formula  space group  system  theory  result
YGaN₂  P4̄m2, tetragonal  -  rSCAN  E_form -0.96 eV atom⁻¹
PbZn₄S₅  I4̄m2, tetragonal  lattice fixed to that of CdZn₄S₅  PBEsol  directionally averaged hole effective mass (harmonic mean) 0.372 m_e